formula & symmetry & method & result \\
\hline
Ni$_2$Pd$_2$Ru$_4$Si$_5$Ge$_3$ & Cm, no. 8 & PBEsol & cell volume (32 atoms) 438.5 Å³; volume per atom 13.70 Å³ \\
Zn$_2$Ca$_3$Sr$_3$ & Pmmm, no. 47 & PET-OMat-S (machine-learned potential) & cell volume (16 atoms) 601.2 Å³ \\
InSbSTe2 & Imm2 & MACE-MPA-0 (machine-learned potential) & cell volume 589.0 Å³; number of formula units Z 4 \\
InAl$_5$Ga$_4$P$_4$Sb$_6$ & Cm, no. 8 & r2SCAN & cell volume 1037 Å³; number of formula units Z 2; volume per atom 25.93 Å³ \\
AuAg$_2$Pt$_3$ & P4/mmm, no. 123 & EAM (force field) & cell volume (Z = 1) 94.92 Å³; volume per atom 15.82 Å³ \\
TiAsTe & Immm & PET-OMAD-S (machine-learned potential) & cell volume (Z = 4) 236.1 Å³ \\
Ga$_3$PAs$_2$ & P3m1, no. 156 & GFN1-xTB (tight binding) & cell volume 140.8 Å³; number of atoms in the cell 6 \\
InNb$_2$Ti$_2$ & I4/mmm, no. 139 & r2SCAN & cell volume 182.6 Å³; number of atoms in the cell 10 \\
TiC & P6$_3$/mmc, no. 194 & PBEsol & cell volume 47.34 Å³; number of formula units Z 2 \\
Ag$_5$Ca & P6/mmm, no. 191 & PBEsol+SOC & cell volume (Z = 1) 120.4 Å³ \\
CsCl-type CoSi & - & rSCAN & cell volume 21.30 Å³; number of atoms in the cell 2; volume per atom 10.65 Å³ \\
AsSeBr & P2$_1$/m, no. 11 & MACE-MPA-0+D3(BJ) (machine-learned potential) & cell volume (6 atoms) 164.6 Å³ \\
BaPb2V6O18 & C2 & PBEsol & cell volume (54 atoms) 806.1 Å³; volume per atom 14.93 Å³ \\
Hf$_2$GeSiO$_8$ & Imm2, no. 44 & r2SCAN & cell volume 252.3 Å³; number of formula units Z 2 \\
Mg$_3$BeTeS$_3$ & Cm, no. 8 & r2SCAN & cell volume 365.0 Å³; number of atoms in the cell 16 \\
1T-NiTe2 & P-3m1 & LDA & cell volume (Z = 1) 63.23 Å³ \\
Mn$_2$Tl$_2$OF$_5$ & I4mm, no. 107 & r2SCAN+U & cell volume (20 atoms) 286.8 Å³ \\
Ga$_3$PN$_2$ & Cmc2$_1$, no. 36 & PET-MAD-S 1.6 (machine-learned potential) & cell volume (Z = 4) 332.2 Å³ \\
TlRb$_3$O$_3$ & P2$_1$/c, no. 14 & r2SCAN & cell volume (28 atoms) 641.5 Å³; volume per atom 22.91 Å³ \\
YRbOS & Pmm2, no. 25 & PBEsol & cell volume (Z = 1) 110.6 Å³ \\
RuSc$_6$Te$_2$ & P-62m, no. 189 & PET-OMAD-S (machine-learned potential) & cell volume 191.2 Å³; number of formula units Z 1 \\
CdLi$_2$I$_4$ & P-42m, no. 111 & r2SCAN & cell volume 260.5 Å³; number of atoms in the cell 7 \\
Ge3AsTe6 & P21/m & r2SCAN+D4 & cell volume 584.2 Å³; number of formula units Z 2 \\
MgSe & R3m, no. 160 & PET-OMAD-S (machine-learned potential) & cell volume (hexagonal axes, 18 atoms) 470.8 Å³; volume per atom 26.15 Å³ \\
InAlPSb & R3m & LDA & cell volume (hexagonal axes) 317.8 Å³; number of atoms in the cell 12; volume per atom 26.48 Å³ \\
NiPd$_5$ & P-62m, no. 189 & MS-PBEl & cell volume 85.74 Å³; number of atoms in the cell 6; volume per atom 14.29 Å³ \\
AlB2-type HfB$_2$ & P6/mmm, no. 191 & r2SCAN & cell volume (3 atoms) 29.64 Å³; volume per atom 9.880 Å³ \\
MgCaNH & I-4m2, no. 119 & PBE & cell volume 216.6 Å³; number of formula units Z 4; volume per atom 13.54 Å³ \\
Al$_2$In$_3$P$_2$As$_3$ & Imm2, no. 44 & PBEsol & cell volume (20 atoms) 497.3 Å³ \\
TlRb$_2$PO$_4$ & Imm2, no. 44 & MACE-MPA-0 (machine-learned potential) & cell volume 320.2 Å³; number of atoms in the cell 16 \\
LiSbTe$_2$ & P4mm, no. 99 & HSE06 & cell volume 116.0 Å³; number of formula units Z 1; volume per atom 29.01 Å³ \\
Ag2Hg2I3 & C2/m & r2SCAN+rVV10 & cell volume 492.7 Å³; number of atoms in the cell 14; volume per atom 35.19 Å³ \\